When Sc$_{3}$TlB (space group Pm-3m, No. 221) is calculated with r²SCAN, the shear modulus is 61 GPa and the Young's modulus is 147 GPa.
We ran r2SCAN+rVV10 on Ba$_{3}$Te$_{2}$Se (space group Immm, No. 71) and found that its shear modulus is 20.0 GPa, its Young's modulus is 50.4 GPa, its Poisson ratio is 0.26, its density is 5.07 g/cm³, its hydrostatic bulk modulus is 34.6 GPa and its universal anisotropy index is 1.4.
When Zn$_{3}$BeO$_{4}$ (space group Pmn2$_{1}$, No. 31) is calculated with r²SCAN, the shear modulus is 60.4 GPa, the Young's modulus is 162 GPa, the Poisson ratio is 0.34, the density is 5.41 g/cm³, the hydrostatic bulk modulus is 165 GPa and the universal anisotropy index is 0.11.
We ran r2SCAN+rVV10 on Mg$_{2}$Al$_{2}$Te$_{2}$Se$_{3}$ (space group P-3m1, No. 164) and found that its shear modulus is 20 GPa and its Young's modulus is 50 GPa.
When ZrV$_{2}$O$_{7}$ (space group Pa-3, No. 205) is calculated with r²SCAN, the shear modulus is 32 GPa and the Young's modulus is 84 GPa.
When La$_{4}$AgGeN (space group Cmcm, No. 63) is calculated with r²SCAN, the shear modulus is 25.3 GPa, the Young's modulus is 67.0 GPa, the Poisson ratio is 0.32, the density is 6.37 g/cm³, the hydrostatic bulk modulus is 63.2 GPa and the universal anisotropy index is 0.84.
We ran r²SCAN on Nb2PdAu (space group Cmmm) and found that its shear modulus is 83.6 GPa, its Young's modulus is 220 GPa, its Poisson ratio is 0.32, its density is 12.2 g/cm³, its hydrostatic bulk modulus is 200 GPa and its universal anisotropy index is 1.8.
We ran r2SCAN+rVV10 on Ba$_{2}$ThTe$_{4}$ (space group I-42d, No. 122) and found that its shear modulus is 24 GPa and its Young's modulus is 61 GPa.